Task: estimate the r²SCAN result for the (101) surface plane of ordered Ba0.25Sr0.75TiO3 (space group P4/mmm) (terminated by a half layer of SrO, with TiO2, SrO, TiO2 and BaO beneath).
Answer: calculated surface gap 2.22 eV

Q: What does r2SCAN+rVV10 give for the (20-3) surface plane of Pb2CdO2Cl2 (space group C2/m) (Cl-terminated, with O beneath)?
A: The calculated surface gap is 2.73 eV.